Computed values

According to the study of a defect in DD-RSH-CAM (with r²SCAN's lattice and size correction), the point defect Hᵢ in Cu₂CdSiSe₄ (I-42m) has a DD-RSH-CAM donor transition level below the conduction band minimum of 0.72 eV, a defect acceptor ionization energy EA − EV from DD-RSH-CAM of 1.39 eV, a min(ET − EV, EC − ET) for the deepest defect level in DD-RSH-CAM of 0.72 eV and an E_f(H_i⁺) at the VBM (DD-RSH-CAM, relative to H₂ gas) of 0.73 eV.
At the r2SCAN level, Rb₅Rh₂O₆ (C2/c) shows an energy above hull (E_hull) of 9 meV/atom, an E_coh per atom of 3.67 eV atom⁻¹ and a ρ_calc of 4.34 g/cm³.
At the HSE06 level, Hf2OS (P63/mmc) (on the lattice of Hf2CS) shows a computed E_gap of 0.00 eV.
According to r²SCAN+rVV10 with HSE06 band edges, WS2 on WSeTe (remark: this method failed a lab check: barrier for holes) has a valence band discontinuity ΔEv (positive if higher in WSeTe) of 1.144 eV.